Calculated properties

According to r2SCAN, Ag₃B₅Pt₉ [P6̄2m] has a convex hull distance ΔE_hull of 78 meV per atom, an atomization energy per atom of 5.48 eV per atom, a DOS at EF of 0.22 per eV per atom, a bare linear specific-heat coefficient γb of 9.0 mJ/(mol K²), a mass density of 15.95 g cm⁻³ and a formation energy per atom including spin-orbit coupling of -0.123 eV per atom. At the r2SCAN level, Co₂IrW [Ama2] shows a convex hull distance ΔE_hull of 85 meV per atom, an atomization energy per atom of 6.20 eV per atom, a DOS at EF of 0.61 per eV per atom, a bare linear specific-heat coefficient γb of 5.76 mJ/(mol K²), a mass density of 16.15 g cm⁻³ and a formation energy per atom including spin-orbit coupling of -0.064 eV per atom. At the r2SCAN+rVV10 level, H₅Se [Cm] shows a convex hull distance ΔE_hull of 63 meV per atom, an atomization energy per atom of 2.34 eV per atom, a DOS at EF of 0.07 per eV per atom, a bare linear specific-heat coefficient γb of 1.02 mJ/(mol K²) and a mass density of 1.87 g cm⁻³. At the r2SCAN level, MnCuAl2 [P4/mmm] shows a convex hull distance ΔE_hull of 0.0 meV per atom, an atomization energy per atom of 3.86 eV per atom, a DOS at EF of 0.30 per eV per atom, a bare linear specific-heat coefficient γb of 2.80 mJ/(mol K²) and a mass density of 5.37 g cm⁻³. At the r2SCAN level, CV₃Zn₂ [P4₁32] shows a convex hull distance ΔE_hull of 9 meV per atom, an atomization energy per atom of 4.43 eV per atom, a DOS at EF of 0.50 per eV per atom, a bare linear specific-heat coefficient γb of 7.08 mJ/(mol K²) and a mass density of 6.88 g cm⁻³. According to r2SCAN, B₂CCo₂La [I4/mmm] has a convex hull distance ΔE_hull of 111 meV per atom, an atomization energy per atom of 5.85 eV per atom, a DOS at EF of 0.35 per eV per atom, a bare linear specific-heat coefficient γb of 4.98 mJ/(mol K²) and a mass density of 6.84 g cm⁻³. At the r2SCAN level, VRh5Ga4 [Cmmm] shows a convex hull distance ΔE_hull of 23 meV per atom, an atomization energy per atom of 4.98 eV per atom, a DOS at EF of 0.42 per eV per atom, a bare linear specific-heat coefficient γb of 9.9 mJ/(mol K²) and a mass density of 10.32 g cm⁻³. According to r2SCAN, Sc6HfS8 [Fm-3m] has a convex hull distance ΔE_hull of 35 meV per atom, an atomization energy per atom of 5.71 eV per atom, a DOS at EF of 0.48 per eV per atom, a bare linear specific-heat coefficient γb of 16.9 mJ/(mol K²), a mass density of 4.20 g cm⁻³ and a formation energy per atom including spin-orbit coupling of -2.095 eV per atom. According to r2SCAN, GeNi₂Yb [P6₃/mmc] has a convex hull distance ΔE_hull of 42 meV per atom, an atomization energy per atom of 4.31 eV per atom, a DOS at EF of 0.95 per eV per atom, a bare linear specific-heat coefficient γb of 8.96 mJ/(mol K²), a mass density of 9.17 g cm⁻³ and a formation energy per atom including spin-orbit coupling of -0.525 eV per atom. According to r2SCAN, CaCuGa [Imm2] has a convex hull distance ΔE_hull of 7 meV per atom, an atomization energy per atom of 3.32 eV per atom, a DOS at EF of 0.49 per eV per atom, a bare linear specific-heat coefficient γb of 3.45 mJ/(mol K²) and a mass density of 4.95 g cm⁻³. According to r2SCAN+rVV10, ordered GdCBr₀.₅Cl₀.₅ [Cm] has a convex hull distance ΔE_hull of 1 meV per atom, an atomization energy per atom of 5.85 eV per atom, a DOS at EF of 0.26 per eV per atom, a bare linear specific-heat coefficient γb of 1.86 mJ/(mol K²) and a mass density of 5.92 g cm⁻³. According to r2SCAN, Ga₅In₂Sn₂ [C2/m] has a convex hull distance ΔE_hull of 108 meV per atom, an atomization energy per atom of 2.73 eV per atom, a DOS at EF of 0.39 per eV per atom, a bare linear specific-heat coefficient γb of 8.19 mJ/(mol K²), a mass density of 6.76 g cm⁻³ and a formation energy per atom including spin-orbit coupling of 0.110 eV per atom. According to r2SCAN, Ni12GaSi3 [P4/mmm] has a convex hull distance ΔE_hull of 0.0 meV per atom, an atomization energy per atom of 4.94 eV per atom, a DOS at EF of 0.56 per eV per atom, a bare linear specific-heat coefficient γb of 21.1 mJ/(mol K²) and a mass density of 8.43 g cm⁻³. At the r2SCAN level, AlZr₅ [P6̄2m] shows a convex hull distance ΔE_hull of 67 meV per atom, an atomization energy per atom of 5.48 eV per atom, a DOS at EF of 0.71 per eV per atom, a bare linear specific-heat coefficient γb of 10.08 mJ/(mol K²) and a mass density of 6.05 g cm⁻³. According to r2SCAN, HgTl [Pm3̄m] has a convex hull distance ΔE_hull of 8 meV per atom, an atomization energy per atom of 1.29 eV per atom, a DOS at EF of 0.53 per eV per atom, a bare linear specific-heat coefficient γb of 2.50 mJ/(mol K²), a mass density of 11.94 g cm⁻³ and a formation energy per atom including spin-orbit coupling of 0.014 eV per atom. At the r2SCAN level, P₄Sc₅Se [I4/m] shows a convex hull distance ΔE_hull of 4 meV per atom, an atomization energy per atom of 5.40 eV per atom, a DOS at EF of 0.20 per eV per atom, a bare linear specific-heat coefficient γb of 4.7 mJ/(mol K²) and a mass density of 3.72 g cm⁻³. At the r2SCAN level, MnRh₆Sc [P4/mmm] shows a convex hull distance ΔE_hull of 24 meV per atom, an atomization energy per atom of 5.41 eV per atom, a DOS at EF of 0.81 per eV per atom, a bare linear specific-heat coefficient γb of 15.28 mJ/(mol K²) and a mass density of 10.43 g cm⁻³. According to r2SCAN, Zr6IrBi2 [P-62m] has a convex hull distance ΔE_hull of 0.0 meV per atom, an atomization energy per atom of 5.67 eV per atom, a DOS at EF of 0.60 per eV per atom, a bare linear specific-heat coefficient γb of 12.78 mJ/(mol K²), a mass density of 9.44 g cm⁻³ and a formation energy per atom including spin-orbit coupling of -0.556 eV per atom. At the r2SCAN level, InIr₆Zr₅ [Immm] shows a convex hull distance ΔE_hull of 73 meV per atom, an atomization energy per atom of 6.95 eV per atom, a DOS at EF of 0.62 per eV per atom, a bare linear specific-heat coefficient γb of 17.5 mJ/(mol K²), a mass density of 13.63 g cm⁻³ and a formation energy per atom including spin-orbit coupling of -0.803 eV per atom. At the r2SCAN level, Rh₂RuTa₃ [P4/mmm] shows a convex hull distance ΔE_hull of 75 meV per atom, an atomization energy per atom of 7.26 eV per atom, a DOS at EF of 0.91 per eV per atom, a bare linear specific-heat coefficient γb of 12.84 mJ/(mol K²), a mass density of 14.97 g cm⁻³ and a formation energy per atom including spin-orbit coupling of -0.424 eV per atom. At the r2SCAN level, PSc₃Te₂ [C2/c] shows a convex hull distance ΔE_hull of 71 meV per atom, an atomization energy per atom of 4.79 eV per atom, a DOS at EF of 0.60 per eV per atom, a bare linear specific-heat coefficient γb of 8.46 mJ/(mol K²), a mass density of 5.03 g cm⁻³ and a formation energy per atom including spin-orbit coupling of -1.447 eV per atom. According to r2SCAN, AgGa₃Mg₂ [Fmmm] has a convex hull distance ΔE_hull of 39 meV per atom, an atomization energy per atom of 2.58 eV per atom, a DOS at EF of 0.32 per eV per atom, a bare linear specific-heat coefficient γb of 4.56 mJ/(mol K²) and a mass density of 5.58 g cm⁻³. At the r2SCAN level, As₂Li₃Np [P3̄m1] shows a convex hull distance ΔE_hull of 0.0 meV per atom, an atomization energy per atom of 3.52 eV per atom, a DOS at EF of 0.06 per eV per atom, a bare linear specific-heat coefficient γb of 0.90 mJ/(mol K²), a mass density of 6.22 g cm⁻³ and a formation energy per atom including spin-orbit coupling of -1.005 eV per atom. According to r2SCAN, ordered LaCuSn₀.₅Ge₀.₅ [P6̄m2] has a convex hull distance ΔE_hull of 18 meV per atom, an atomization energy per atom of 4.49 eV per atom, a DOS at EF of 0.25 per eV per atom, a bare linear specific-heat coefficient γb of 1.74 mJ/(mol K²), a mass density of 6.98 g cm⁻³ and a formation energy per atom including spin-orbit coupling of -0.689 eV per atom.